Computed values

GGA-PBEsol run on Ti₃Se₄ (C2/m, #12), uniaxially strained by +1.5% along [001] finished: magnetic moment = 0.00 Bohr magnetons per atom
PET-OMat-S (machine-learned potential) run on Nb₃WMn₈ (P3m1, #156), neutral Mn vacancy (site 3 of 4), 36 atoms per supercell, pure elements as reference finished: energy of formation = 2.07 eV
r²SCAN run on SrZrWO₆ (P-31c, #163), at 300 kelvin finished: wavenumber below which modes carry 50% of the heat in a polycrystal with 100 nm grains = 60 1/cm, wavenumber below which modes carry 90% of the heat in a polycrystal with 100 nm grains = 228 1/cm
r2SCAN+rVV10 run on CrB-type NiB(010) on a rhombohedral Sb₂TeSe₂(0001) substrate (remark: this method failed a lab check: work of separation) finished: W_sep = 0.69 J/m2
r²SCAN run on SrCu₂S₂ (I4₁/amd, #141) finished: mean atomic volume = 22.1 Å³/atom
phonons alone in r2SCAN, at 300 K run on La₂GaGe₂ (C2/m, #12) finished: electron MFP at 300 K (r²SCAN, incl. SOC correction if any) = 7.6 nm, phonon-limited electrical resistivity at 300 K (r2SCAN, including any spin-orbit correction) = 84.65 μΩ-cm
r2SCAN+U shifted to the HSE06 gap run on FeThF6 (I4/mmm) finished: ordinary refractive index at 589 nm = 1.45, nc(589 nm) = 1.43
r²SCAN run on Hf₅ZrN₄ (C2/m, #12) finished: real permittivity ε′ at 633 nm = -0.22, imaginary part of the dielectric constant at a wavelength of 633 nm = 21
r²SCAN run on Y₃Pt₄Ga₂ (C2/m, #12) finished: minimum Pt–Ga interatomic distance = 2.51 Å, minimum Y–Pt interatomic distance = 2.91 Å
r2SCAN+rVV10 run on Ba₂MnAs₂ (Ibam, #72), at 600 kelvin finished: third- to second-order force ratio F3/F2 in percent at classical thermal displacements = 27, % of heat-carrying phonon scattering from 4ph processes = 11, coherences' conductivity κC as a percentage of total lattice thermal conductivity = 15
r2SCAN+rVV10 run on C12H20N10O6Zn (P-1) finished: C45 = -4.2 GPa, C46 = -1.3 GPa, C56 = 1.4 GPa
r²SCAN run on V₃Te (Pm-3n, #223) finished: C11 = 364 GPa, C12 = 104 GPa, C44 = 93.6 GPa
r²SCAN run on BaLaZrN₃ (P2₁/m, #11) finished: electron band mass = 0.91 mₑ
HSE run on ZrTe1.5Se1.5 (P21/m), random alloy finished: theoretical minimum vertical gap between the valence and conduction bands = 0.80 eV
r2SCAN+rVV10 run on Rb₃ZrSe₃ (C2/m, #12) finished: electron band mass = 0.50 mₑ
HSE run on Ti₂RhIrAs₂ (Pm, #6), interstitial H atom finished: charge-state transition level (1+/1-) referenced to the VBM = 1.06 eV, charge-state transition level (1+/1-) under the CBM = 0.66 eV